Calculated properties

thallium copper tantalum sulfide (TlCu2TaS4) in Ama2 / hybrid DFT (HSE06) / calculated smallest direct gap: 2.78 eV